Computed values

[LDA+SOC] KAgGeCl6 (F-43m): lowest zone-center optical phonon frequency (negative if imaginary) = -124.9 cm-1
[r²SCAN+rVV10 shifted to the HSE06 gap] C3H3NOS2 (P21/c, #14): E_onset (direct absorption, α = 1/μm) = 3.54 eV, calculated onset energy in excess of the band gap Eg = 0.12 eV, E_onset (direct absorption, α = 10/μm) = 3.62 eV, α at 589 nm (direct transitions only) = 0.00 per μm, ideal PCE at 0.5 μm absorber thickness (direct transitions only) = 1.2 %
[DFT (r2SCAN)] Pt3Ir3Hf2 (Pmmm, #47): enthalpy of formation = -0.99 eV atom⁻¹
[r²SCAN shifted to the HSE06 gap] K3Zn(NO3)Cl4 (Pnma): E_onset (direct absorption, α = 1/μm) = 6.31 eV, calculated onset energy in excess of the band gap Eg = 0.82 eV, E_onset (direct absorption, α = 10/μm) = 6.58 eV, α at 589 nm (direct transitions only) = 0.00 per μm, ideal PCE at 0.5 μm absorber thickness (direct transitions only) = 0.0 %
[r²SCAN with HSE06 band edges] BaMg(CO3)2 (R-3c), interstitial H, in the growth that favours it most (remark: further charges may be stable): defect formation energy of the +1 charge state for EF at the valence band edge = -1.53 eV, defect formation energy of the -1 charge state for EF at the valence band edge = 4.86 eV
[r²SCAN with HSE06 band edges] MgSO4 (Pnma), Li on Mg's site (remark: further charges may be stable): emission FWHM at 300 K for electron capture in charge state 0 = 0.96 eV
[DFT (r2SCAN)] InCu5 (Cmmm, #65): Cu 3d projected DOS at the Fermi level (states/eV per Cu atom) = 0.098, In 5s projected DOS at the Fermi level (states/eV per In atom) = 0.11, In 5p projected DOS at the Fermi level (states/eV per In atom) = 0.47
[DFT (PBEsol)] GaB2P3 (P3m1): bulk elastic modulus = 123 GPa
[r²SCAN+U] LiCrGe2O6 (C2/c): magnetic moment = 0.30 Bohr magnetons per atom
[DFT (r2SCAN)] AlGaCu2S4 (I-42m, #121): in-plane electron effective mass m*ab = 0.23 m0, electron m* (∥ c) = 0.33 m0
[DFT (r2SCAN)] ZnPd3Sb (P21/m, #11): atomic volume = 16.0 A^3/atom
[r²SCAN+rVV10 with HSE06 band edges] BiSe2 (C2/m), As on Se's site, site 4i at 0.42 0 0.04, in the growth that favours it most (remark: further charges may be stable): defect formation energy of the +1 charge state for EF at the valence band edge = 0.56 eV, defect formation energy of the -1 charge state for EF at the valence band edge = 1.54 eV
[PBEsol+SOC] AlGaIn2P4 (P3m1, #156) (remark: without LO-TO splitting): highest Γ-point phonon frequency = 432 cm-1
[r²SCAN+rVV10] amorphous Si22Ge19As7Se52 (remark: a learned potential made the glass; this method failed its lab check; its conductivities tend to be low): harmonic Allen-Feldman heat conductivity at 300 K = 0.173 W m⁻¹ K⁻¹, thermal diffusivity coefficient at 300 K = 0.130 mm²/s
[DFT (r2SCAN)] Ga2CuRh(010) surface (Cmme, #67), terminated by RhGa over CuGa: work function Φ = 4.62 eV
[DFT (PBEsol)] ReTa4Si3 (I4/mcm, #140): magnetic moment = 0.00 Bohr magnetons per atom